hybrid DFT (HSE06) run on monoclinic Ag1 Al1 Ge2 O6 (C2/c), Mg atom occupying an Al lattice site (MgAl) (remark: further charges may be stable) finished: transition level above valence band (0/-1) = 0.77 eV, transition level below conduction band (0/-1) = 2.47 eV
DFT (r2SCAN) run on orthorhombic Fe1 Mn2 Si1 (Pmmm) finished: reflectance (450 nm) = 53 %, reflectance (550 nm) = 60 %, reflectance (633 nm) = 56 %, reflectance (650 nm) = 57 %
DFT (PBEsol) run on rhombohedral Fe8 Hf3 Ti1 (R3m), -0.75% biaxial strain in the (10-10) plane (remark: doubtful) finished: density of states within about 0.4 eV of the Fermi level = 0.976 states/eV per atom, spin polarisation near the Fermi level = -11.81 %, largest spin moment on one atom = 1.731 μB, energy relative to the unstrained cell = 1.596 meV/atom, mean in-plane stress, positive in tension = -2.535 GPa
hybrid DFT (HSE06) run on In1.3Sc0.7Si2O7 (C2/m), configurationally random alloy finished: calculated band gap with spin-orbit coupling = 5.26 eV, calculated gap bowing = 1.02 eV
DFT (r2SCAN) run on tetragonal Cu2 Ga1 In1 S4 (I-42m) finished: hole mass (in the ab plane) = 0.77 m_e, hole mass (along c) = 1.1 m_e
DFT (r2SCAN) run on orthorhombic Ge3 N6 Y2 (Fdd2) finished: volume = 14 Å³ per atom
HSE06 with spin–orbit coupling run on triclinic Bi3 O12 Sb1 W2 (P1), CB electrons finished: highest power factor over relaxation time (300 K) = 6.1 ×10¹⁰ W/(m K² s), highest power factor over relaxation time (600 K) = 13 ×10¹⁰ W/(m K² s), highest power factor over relaxation time (900 K) = 21 ×10¹⁰ W/(m K² s)
DFT (r2SCAN) run on Sc3IrGa2 (P4/mmm) finished: width of hyperbolic range = 0.00 eV, mean interband ε2 from 800 to 2500 nm = 27
DFT (PBEsol) run on tetragonal Ir4 Mg3 Ta1 (P4/mmm) finished: bulk modulus = 191 GPa
DFT (PBEsol) run on rhombohedral La1 Ni2 Si1 (R-3m) finished: phonon-limited resistivity at 300 K = 18 μΩ cm
r²SCAN shifted to the HSE06 gap run on Li2ZnSnS4 (Pc) finished: refractive index at 589 nm (perpendicular to the ab plane) = 2.25, refractive index at 589 nm (along b) = 2.28, refractive index at 589 nm (along a) = 2.28
DFT (PBEsol) run on tetragonal Au1 Cd2 Co2 Rh1 Ta2 (P-4m2), 1 + 1 superlattice finished: magnetic moment = 0.1 μB per atom
DFT (r2SCAN) run on VMo2Si (Ama2) finished: elastic constant (C44) = 163 GPa, elastic constant (C55) = 126 GPa, elastic constant (C66) = 128 GPa
r²SCAN+U run on triclinic Fe9 O16 Ti3 (P1) finished: shear modulus = 60 GPa, Young's modulus = 161 GPa
DFT (r2SCAN) run on La2ScInO (P4/mmm) finished: formation energy = -1.5 eV per atom
DFT (r2SCAN) run on tetragonal Au2 Cu9 Pd1 (P4/mmm) (remark: metallic, and in good metals electrons carry most of the heat) finished: bulk over shear modulus = 2.72, longitudinal sound speed = 4.61 km/s, transverse sound speed = 2.29 km/s, mean sound speed = 2.57 km/s, Debye temperature = 327 K, minimum lattice thermal conductivity = 0.93 W/(m K)